YPt2Zn3 (P6/mmm) was studied in r2SCAN, where its number of electrons in occupied 4d states per Y atom equals 2.3, its occupied Y 4d band centre relative to EF equals -2.60 eV, its number of electrons in occupied 5d states per Pt atom equals 9.2, its occupied Pt 5d band centre relative to EF equals -3.43 eV, its number of electrons in occupied 3d states per Zn atom equals 10 and its occupied Zn 3d band centre relative to EF equals -7.54 eV. Within r2SCAN, N in place of Ge or Si at the interface of Si0.75Ge0.25 on Si(110) (1.19×10¹⁴ per cm²) (remark: another sort of site lies lower; the alloy is an ordered stand-in) is found to have an interfacial segregation energy (Si bulk reference) of -0.17 eV, an interface segregation energy with respect to a bulk-like site in Si0.75Ge0.25 of 0.04 eV, a partition energy in Si0.75Ge0.25 relative to Si of -0.21 eV and a change in the band offsets of Si0.75Ge0.25 relative to Si of -0.01 eV. Within r²SCAN+rVV10, R3m Sb2TeSe2(0001) on Pnma BaCl2(001) is found to have a work of interfacial separation of 0.256 J/m2, a shortest nearest-neighbor distance across the interface of 3.41 Å and an interface dipole (ID) of -0.532 eV. rock-salt RbCl (Fm-3m) was studied in PBE+D3, where its longitudinal sound speed equals 3.11 km s⁻¹, its transverse acoustic velocity equals 1.70 km s⁻¹ and its Debye temperature (ΘD) equals 164 K. Experimentally, RbCl (Fm-3m) has a longitudinal speed of sound of 3.09 km/s (B1, polycrystal), a transverse speed of sound of 1.662 km/s (rock salt, 300 K, Hill average from single-crystal stiffnesses, ultrasonic pulse) and a Debye temperature of 165 K (calorimetric, limit T to 0 K). Within r2SCAN, Zr6Ir5Pd (P2/m) is found to have a number of electrons in occupied 4d states per Zr atom of 2.9, an occupied Zr 4d band centre relative to EF of -3.23 eV, a number of electrons in occupied 5d states per Ir atom of 8.0, an occupied Ir 5d band centre relative to EF of -3.42 eV, a number of electrons in occupied 4d states per Pd atom of 9.2 and an occupied Pd 4d band centre relative to EF of -3.81 eV. Within r2SCAN, D019 lanthanum trialuminide is found to have a lattice parameter along the a axis of 6.732 Å and a cell parameter along the c axis of 4.570 Å. In experiments on LaAl3 (P63/mmc), a = 6.662, c = 4.609 Å (hexagonal, Mg3Cd type). CsRb3Br4F4 (Amm2) was studied in PBEsol, where its low-frequency dielectric constant equals 9.3. Within r²SCAN with HSE06 band edges, Sn on In's site in Ba2InO3F (P4/nmm) is found to have an unpaired-electron count n_unp at a net charge of +1 of 0.00, an unpaired-electron count n_unp at a net charge of 0 of 1 and an unpaired-electron count n_unp at a net charge of -1 of 0.00.